When AgCrZrS$_{4}$ (P2/m) is calculated with r2SCAN meta-GGA (remark: without LO-TO splitting), the highest zone-center phonon is 358 cm-1.

We ran r²SCAN+U on CrTiO$_{3}$ (P1) (remark: without LO-TO splitting) and found that its highest zone-center phonon is 651 cm-1.

When TaMoSe$_{2}$Te$_{2}$ (P3m1) (under biaxial strain of +1.6% in the (0001) plane, other dimensions fixed) is calculated with rVV10 (remark: without LO-TO splitting), the highest zone-center phonon is 284 cm-1.

When ordered AlAs$_{0.8}$Sb$_{0.2}$ (Imm2) is calculated with GFN1-xTB (tight binding) (remark: without LO-TO splitting), the highest zone-center phonon is 369 cm-1.